First-principles data

1. cristobalite-type boron phosphate [I-4]: HSE06 cell volume V 128.5 Å³, number of atoms in the cell 12
2. Y4Ni4Ga [C2/m]: r2SCAN unit cell volume (Z = 2) 345.6 Å³
3. MnIrPtAu [Pmmm]: LDA (remark: not the ground state) unit cell volume (4 atoms) 57.60 Å³
4. Rh2Pt [Pnma]: PBEsol cell volume (Z = 4) 168.1 Å³
5. ScMg4Rh4Ga [R-3m]: r2SCAN unit cell volume (hexagonal axes, Z = 3) 465.0 Å³, volume per atom 15.50 Å³
6. PdSn2 [Fm-3m]: rSCAN unit-cell volume 272.4 Å³, number of atoms in the cell 12
7. Hf2Mo2CN2 [Imm2]: BEEF-vdW unit-cell volume 173.7 Å³, number of atoms in the cell 14
8. YOCl (yttrium oxychloride) [Pmmn]: HSE06+D3 unit-cell volume 125.8 Å³, number of formula units Z 2